Calculated properties

| crystal | symmetry | functional | remark | result |
|---|---|---|---|---|
| ScSbS₃ | No. 11 | HSE06+SOC | - | equilibrium electron-hole pair density of the undoped crystal at 600 K 1.9e+14 per cm³; equilibrium electron-hole pair density of the undoped crystal at 900 K 2.5e+16 per cm³ |
| MgSnAsP | I212121 | r²SCAN+SOC | - | equilibrium electron-hole pair density of the undoped crystal at 900 K 6.5e+15 per cm³ |
| ordered PtSe₀.₂₅S₀.₇₅ | No. 115 | HSE06+SOC | - | equilibrium electron-hole pair density of the undoped crystal at 900 K 2.3e+16 per cm³ |
| Ag₂GeO₃ | No. 19 | r²SCAN+SOC | The undoped crystal's own electrons and holes change the coefficient by 10 μV/K or more up to 10¹⁹ per cm³ at 600 K and up to 10²⁰ at 900 K, and the second set's often at heavier doping and lower temperature too. Those values, of which some even have their sign reversed, hang on the gap, and on giving electrons and holes the same relaxation time. r2SCAN usually makes a gap too narrow. HSE06 gives these bands a gap of 1.29 eV | equilibrium electron-hole pair density of the undoped crystal at 300 K 1.1e+16 per cm³; equilibrium electron-hole pair density of the undoped crystal at 600 K 2e+18 per cm³; equilibrium electron-hole pair density of the undoped crystal at 900 K 1.5e+19 per cm³ |